Hg2Te2O7 in C2/c, monoclinic by HSE06 hybrid DFT → calculated direct band gap 3.09 eV, bandgap calculated with spin–orbit coupling (SOC) 3.05 eV, calculated direct band gap with SOC 3.05 eV
Na3(HSO4)(SO4) in P21/c by HSE06 hybrid DFT → calculated direct band gap 7.18 eV, bandgap calculated with spin–orbit coupling (SOC) 7.18 eV